DFT results

Formula & Symmetry & Case & Method & Remark & Result \\
\hline
Ti4MnCo5 & P4/mmm & (110) surface, 8.3 Å film & SevenNet-0 (machine-learned potential) & - & surface energy per unit area 1.43 J/m2 \\
AgGaCr4Se8 & F-43m & - & r²SCAN & may be too low, without LO-TO splitting & phonon cutoff frequency 297 cm⁻¹ \\
NiPt$_{12}$Ga$_{3}$ & P4/mmm & - & r²SCAN & - & avg. Bader vol. (Ni) 9.9 Å³; avg. Bader vol. (Pt) 16.3 Å³; avg. Bader vol. (Ga) 10.2 Å³ \\
BaCu2SiTe4 & I222 & electrons & r²SCAN with spin–orbit coupling & The undoped crystal's own electrons and holes change the coefficient by 10 μV/K or more up to 10¹⁸ per cm³ at 300 K, up to 10¹⁹ at 600 K and up to 10¹⁹ at 900 K, and the second set's often at heavier doping and lower temperature too. Those values hang on the gap, and on giving electrons and holes the same relaxation time. r2SCAN usually makes a gap too narrow. HSE06 gives these bands a gap of 0.59 eV & peak thermoelectric power factor per relaxation time at room temperature 2.3 ×10¹⁰ W/(m K² s); peak thermoelectric power factor per relaxation time at 600 K 6.2 ×10¹⁰ W/(m K² s); peak thermoelectric power factor per relaxation time at 900 K 11 ×10¹⁰ W/(m K² s) \\
CaCu$_{3}$Fe$_{2}$Sb$_{2}$O$_{12}$ & Pn-3 & - & r²SCAN+U & - & (V$_{xx}$ − V$_{yy}$)/V$_{zz}$ at the O site 0.86; O quadrupolar coupling constant C$_{Q}$ (absolute value) 4.95 MHz; highest nuclear quadrupole resonance frequency of oxygen 1.34 MHz \\
TaPd$_{6}$In & P4/mmm & - & r²SCAN & - & ⟨q$_{Bader}$⟩(Ta) 1.65 e; ⟨q$_{Bader}$⟩(Pd) -0.41 e; ⟨q$_{Bader}$⟩(In) 0.79 e \\
RhSi$_{2}$ & Fm-3m & - & PET-MAD-S 1.6 (machine-learned potential) & - & polycrystalline longitudinal sound velocity 5.302 km/s; aggregate shear-wave velocity V$_{S}$ 0.944 km/s; θ$_{D}$^el 130.1 K \\
CuZr$_{6}$N$_{4}$ & Cmcm & - & r²SCAN & - & Drude plasma frequency 2.88 eV; rms band velocity at the Fermi level 3.72 ×10⁵ m/s; product of resistivity and mean free path 23.8 ×10⁻¹⁶ Ω m²; min. plasma freq. 2.69 eV; Drude plasma energy (maximum over directions) 3.02 eV; ρ$_{0λ}$ along the best axis 23.0 ×10⁻¹⁶ Ω m² \\
Y$_{2}$Pd$_{4}$GaSi$_{3}$ & P-4m2 & - & r²SCAN & - & bulk modulus B$_{0}$ 138 GPa \\
NaAuC$_{2}$ & P4/mmm & - & TM & - & calculated direct gap E$_{g}$,dir 1.043 eV \\
a-SiLiBLaO$_{x}$ (Si:Li:B:La = 52:23:16:9) & - & - & r²SCAN+rVV10 & a learned potential made the glass & isochoric specific heat capacity from harmonic phonons at 100 K 0.270 J/(g K); isochoric specific heat capacity from harmonic phonons at 150 K 0.415 J/(g K); isochoric specific heat capacity from harmonic phonons at 200 K 0.534 J/(g K); isochoric specific heat capacity from harmonic phonons at 250 K 0.632 J/(g K); isochoric specific heat capacity from harmonic phonons at room temperature 0.713 J/(g K); isochoric specific heat capacity from harmonic phonons at 400 K 0.834 J/(g K) \\
Ca$_{3}$CuAg$_{3}$ & C2/m & - & r²SCAN & - & ⟨q$_{Bader}$⟩(Ca) 1.36 e; ⟨q$_{Bader}$⟩(Cu) -0.58 e; ⟨q$_{Bader}$⟩(Ag) -1.17 e \\
TaZr$_{2}$SiC$_{4}$ & P3m1 & P = 4.5 GPa & GGA-PBEsol & - & wavenumber of the lowest-lying optical phonon at the Brillouin zone centre (negative if imaginary) 68.29 cm⁻¹ \\
SrB2O4 & Pbcn & Be on B's site & r²SCAN with HSE06 band edges & - & 0–0 transition energy for electron capture starting from charge state 0 5.07 eV; relaxation energy E$_{rel}$ (electron capture, initial charge 0) 1.43 eV; average vibrational quantum for electron capture by a centre of charge 0 75 meV; lower bound on the Huang–Rhys factor S for electron capture in charge state 0 19.0; classical barrier for electron capture by multiphonon emission at a center of charge 0 2.31 eV; peak photon energy emitted if electron capture by the 0 charge state is radiative 3.64 eV \\
CaSnO3 & Pnma & partner: Ag(111) & r²SCAN & - & adhesion work on the Ag(111) surface (r2SCAN meta-GGA) 0.63 J/m2; r2SCAN wetting ratio with Ag(111) 0.35; r2SCAN interface energy with Ag(111) 1.72 J/m2 \\
Sr$_{2}$Sc & R-3m & - & PET-MAD-S 1.6 (machine-learned potential) & - & V/N 40.2 Å³ per atom \\